We ran PET-MAD-S 1.6 (machine-learned potential) on TiMo3 (#65) and found that its unit cell volume is 126.8 Å³ and its number of atoms in the cell is 8.
When fluorite-type PtSn2 is calculated with r2SCAN, the unit cell volume is 273.6 Å³ and the number of atoms in the cell is 12.
When HfWN2 (#174) is calculated with MACE-MPA-0 (machine-learned potential), the cell volume V (Z = 3) is 138.0 Å³.
When Fe4NiSi3 (#162) is calculated with r2SCAN, the volume of the conventional unit cell is 181.1 Å³ and the number of formula units Z is 2.
We ran MACE-MPA-0 (machine-learned potential) on Ti3W3C2N4 (#156) and found that its volume of the conventional unit cell is 119.5 Å³ and its number of atoms in the cell is 12.
When Sn5Se6 (C2/m) is calculated with r2SCAN+rVV10, the cell volume V (Z = 2) is 608.7 Å³.
When Bi2SbAsSe2Te4 (Pm) is calculated with r2SCAN+D3(BJ), the volume of the conventional unit cell (Z = 1) is 309.7 Å³.
When Mg2Pd6P (#71) is calculated with r2SCAN, the unit cell volume is 287.3 Å³ and the number of atoms in the cell is 18.
When Fe2Si (#164) is calculated with r2SCAN, the unit cell volume is 63.36 Å³ and the number of formula units Z is 2.
We ran r2SCAN on TlFe2S3 (#11) and found that its cell volume V is 277.0 Å³, its number of atoms in the cell is 12 and its volume per atom is 23.08 Å³.
We ran PBE on Mg2VNi3Sb3 (#156) and found that its unit-cell volume is 163.1 Å³ and its number of atoms in the cell is 9.
When Cu2BeSiS4 (I-4) is calculated with r2SCAN, the conventional cell volume (16 atoms) is 265.0 Å³ and the volume per atom is 16.56 Å³.